Computed values

Pd8Cu2Si (No. 12) | r2SCAN meta-GGA | volume-normalised absorption cross-section of a small spherical particle in water over 400–700 nm: 17 μm²/μm³ | volume-normalised absorption cross-section of a small spherical particle in water over 700–1350 nm: 4.5 μm²/μm³
LaNi2Ge (No. 194) | r2SCAN meta-GGA | volume-normalised absorption cross-section of a small spherical particle in water over 400–700 nm: 21 μm²/μm³ | volume-normalised absorption cross-section of a small spherical particle in water over 700–1350 nm: 6.9 μm²/μm³
La2RhAg (No. 11) | r2SCAN meta-GGA | volume-normalised absorption cross-section of a small spherical particle in water over 400–700 nm: 17 μm²/μm³ | volume-normalised absorption cross-section of a small spherical particle in water over 700–1350 nm: 7.1 μm²/μm³
Cu3CrS4 (No. 121) | r2SCAN meta-GGA | volume-normalised absorption cross-section of a small spherical particle in water over 400–700 nm: 20 μm²/μm³ | volume-normalised absorption cross-section of a small spherical particle in water over 700–1350 nm: 9.1 μm²/μm³
CaNi2In3 (No. 63) | r2SCAN meta-GGA | volume-normalised absorption cross-section of a small spherical particle in water over 400–700 nm: 15 μm²/μm³ | volume-normalised absorption cross-section of a small spherical particle in water over 700–1350 nm: 6.2 μm²/μm³
Ni3Ge (No. 194) | r2SCAN meta-GGA | volume-normalised absorption cross-section of a small spherical particle in water over 400–700 nm: 22 μm²/μm³ | volume-normalised absorption cross-section of a small spherical particle in water over 700–1350 nm: 3.9 μm²/μm³
La2Zn4Al3Ge (No. 115) | r2SCAN meta-GGA | volume-normalised absorption cross-section of a small spherical particle in water over 400–700 nm: 12 μm²/μm³ | volume-normalised absorption cross-section of a small spherical particle in water over 700–1350 nm: 4.8 μm²/μm³
Ba2RhPt3As4 (No. 115) | r2SCAN meta-GGA | volume-normalised absorption cross-section of a small spherical particle in water over 400–700 nm: 22 μm²/μm³ | volume-normalised absorption cross-section of a small spherical particle in water over 700–1350 nm: 7.2 μm²/μm³
aluminium (No. 166) | r2SCAN meta-GGA | volume-normalised absorption cross-section of a small spherical particle in water over 400–700 nm: 1.9 μm²/μm³ | volume-normalised absorption cross-section of a small spherical particle in water over 700–1350 nm: 0.64 μm²/μm³
IrPt2Zn8 (No. 71) | r2SCAN meta-GGA | volume-normalised absorption cross-section of a small spherical particle in water over 400–700 nm: 19 μm²/μm³ | volume-normalised absorption cross-section of a small spherical particle in water over 700–1350 nm: 4.9 μm²/μm³
Ta10Ga6N (No. 162) | r2SCAN meta-GGA | volume-normalised absorption cross-section of a small spherical particle in water over 400–700 nm: 12 μm²/μm³ | volume-normalised absorption cross-section of a small spherical particle in water over 700–1350 nm: 4.6 μm²/μm³
BaAu2AlSe4 (No. 23) | r2SCAN+rVV10 | volume-normalised absorption cross-section of a small spherical particle in water over 400–700 nm: 7.1 μm²/μm³ | volume-normalised absorption cross-section of a small spherical particle in water over 700–1350 nm: 7.8 μm²/μm³